Simulation summary

When the silver (111)/platinum ditelluride monolayer junction is calculated with r2SCAN+rVV10, the Wad (unrelaxed) is 0.966 J/m^2, the vertical distance between the monolayer and the surface is 2.66 Å and the work function Φ of the contact is 4.39 eV. When the zirconium silicon selenide/bismuth selenide monolayer junction is calculated with r2SCAN+rVV10, the Wad (unrelaxed) is 0.302 J/m^2, the vertical distance between the monolayer and the surface is 3.08 Å, the work function Φ of the contact is 4.930 eV and the vacuum level shift on adding the 2D layer is 0.062 eV. When the tungsten (110)/bismuth oxychloride monolayer junction is calculated with r2SCAN+rVV10 (remark: the sheet didn't stay whole), the Wad (unrelaxed) is 0.617 J/m^2, the vertical distance between the monolayer and the surface is 2.53 Å, the work function Φ of the contact is 4.98 eV and the vacuum level shift on adding the 2D layer is -0.682 eV. We ran r2SCAN+rVV10 on monolayer Bi2Te3 on WSi2(110) and found that its Wad (unrelaxed) is 1.34 J/m^2, its vertical distance between the monolayer and the surface is 2.73 Å, its work function Φ of the contact is 4.33 eV and its vacuum level shift on adding the 2D layer is 0.0663 eV. We ran r2SCAN+rVV10 on the tantalum (111)/hafnium diselenide monolayer junction and found that its Wad (unrelaxed) is 1.873 J/m^2, its vertical distance between the monolayer and the surface is 1.901 Å, its work function Φ of the contact is 3.749 eV and its vacuum level shift on adding the 2D layer is 1.091 eV. We ran r2SCAN+rVV10 on the magnesium (0001)/WSSe monolayer (S side down) junction and found that its Wad (unrelaxed) is 0.535 J/m^2, its vertical distance between the monolayer and the surface is 2.694 Å, its work function Φ of the contact is 3.894 eV and its vacuum level shift on adding the 2D layer is -0.145 eV. When the tantalum (100)/bismuth oxychloride monolayer junction is calculated with r2SCAN+rVV10, the Wad (unrelaxed) is 0.834 J/m^2, the vertical distance between the monolayer and the surface is 2.39 Å, the work function Φ of the contact is 3.74 eV and the vacuum level shift on adding the 2D layer is 0.327 eV. When the CuZn (110)/lead iodide monolayer junction is calculated with r2SCAN+rVV10, the Wad (unrelaxed) is 0.273 J/m^2. We ran r2SCAN+rVV10 on monolayer HfS2 on Ta2Se and found that its Wad (unrelaxed) is 0.365 J/m^2, its vertical distance between the monolayer and the surface is 3.19 Å, its work function Φ of the contact is 3.775 eV and its vacuum level shift on adding the 2D layer is 1.310 eV. We ran r2SCAN+rVV10 on the tungsten (111)/MoSSe monolayer (S side down) junction (remark: the sheet didn't stay whole) and found that its Wad (unrelaxed) is 2.581 J/m^2, its vertical distance between the monolayer and the surface is 1.773 Å and its work function Φ of the contact is 4.197 eV. When the niobium (110)/phosphorene monolayer junction is calculated with r2SCAN+rVV10 (remark: the sheet didn't stay whole), the Wad (unrelaxed) is 5.09 J/m^2, the vertical distance between the monolayer and the surface is 1.76 Å, the work function Φ of the contact is 4.74 eV and the vacuum level shift on adding the 2D layer is -0.892 eV. When monolayer MoSSe (Se side down) on Zn(0001) is calculated with r2SCAN+rVV10, the Wad (unrelaxed) is 0.473 J/m^2, the vertical distance between the monolayer and the surface is 3.22 Å, the work function Φ of the contact is 4.18 eV and the vacuum level shift on adding the 2D layer is 0.834 eV.